DFT results

- In$_4$Bi [No. 164]: DFT (PBEsol) energy of formation 0.02 eV/atom
- L12 TiRh$_3$, evaluated at temperature T = 300 K: r2SCAN meta-GGA (remark: metallic, and in good metals electrons carry most of the heat; the lattice part leaves out scattering by electrons, so may be too high) electronic thermal conductivity by Wiedemann Franz at 300 K 61 W/(m K), lattice thermal conductivity 19 W/(m K), isotopically pure lattice thermal conductivity 19 W/(m K), lattice thermal conductivity in 100 nm grains 13 W/(m K), lattice thermal diffusivity 6.7 mm²/s, isochoric heat capacity 2.80 MJ/(m³ K), heat capacity weighted anharmonic linewidth percent of frequency 0.54
- Hf$_6$Co$_5$Ni [No. 71]: r2SCAN with spin–orbit coupling magnetic anisotropy constant 0.24 MJ/m³, magnetic anisotropy energy 0.057 meV per magnetic atom, spin magnetisation 0.25 T
- Tb2Ti2O5S2 [I4/mmm], at 300 K: r2SCAN meta-GGA lattice thermal conductivity 6.9 W/(m K), isotopically pure lattice thermal conductivity 6.9 W/(m K), lattice thermal conductivity in 100 nm grains 4.6 W/(m K), lattice thermal diffusivity 3.1 mm²/s, isochoric heat capacity 2.26 MJ/(m³ K), heat capacity weighted anharmonic linewidth percent of frequency 2.9
- RbPtNpS$_3$ [No. 63]: r2SCAN+rVV10 energy of formation -1.37 eV/atom
- AgMg$_2$AlSe$_4$ [No. 121]: r2SCAN+rVV10 field gradient Vzz (Al) -0.21 ×10²¹ V/m², field gradient's asymmetry (Al) 0.00, quadrupole coupling size (Al) 0.740 MHz, highest NQR line (Al) 0.222 MHz, field gradient Vzz (Se) 9.95 ×10²¹ V/m², field gradient's asymmetry (Se) 0.08
- YMgGa6 [P4/mmm]: r2SCAN meta-GGA elastic constant (C11) 93.5 GPa, elastic constant (C12) 57.2 GPa, elastic constant (C13) 52.3 GPa, elastic constant (C33) 95.1 GPa, elastic constant (C44) 20.1 GPa, elastic constant (C66) 25.8 GPa
- IrPtSn4 [P4/mmm], +1.6% biaxial strain in the (001) plane: PET-OMat-S (machine-learned potential) lowest optical phonon at the zone centre (negative if imaginary) 71.55 cm⁻¹
- Ni$_2$RuRe$_3$O$_{11}$F [No. 8]: r2SCAN meta-GGA volume 10.4 Å³/atom
- BaCa2MgSi2O8 [P-3], Ca vacancy: r2SCAN with HSE06 band edges unpaired electrons (charge +2) 2, unpaired electrons (charge 0) 0.00, unpaired electrons (charge -1) 1, unpaired electrons (charge -2) 0.00
- CrTa$_4$VB$_6$ [No. 10]: DFT (PBEsol) density of states within about 0.4 eV of the Fermi level 0.299 states/eV per atom, shear modulus (Hill average) 167.3 GPa, Young's modulus (Hill average) 414.1 GPa, Poisson's ratio (Hill average) 0.237, longitudinal speed of sound in a polycrystal 6.569 km/s, transverse speed of sound in a polycrystal 3.856 km/s
- SrMgPd [No. 62], (1 0 0)-oriented surface, 15.0 Å thick layer: mBEEF work function 3.63 eV
- ScGeTe [No. 129]: r2SCAN meta-GGA computed band gap 0.00 eV
- stillwellite-type BaBAsO$_5$: r2SCAN meta-GGA computed band gap 4.58 eV
- ThNH [No. 216]: r2SCAN meta-GGA mean Bader charge (Th) 2.43 e, mean Bader charge (N) -1.77 e, mean Bader charge (H) -0.65 e
- Ca$_4$MgNbO$_6$ [No. 12]: optB86b-vdW density of states within about 0.4 eV of the Fermi level 0.435 states/eV per atom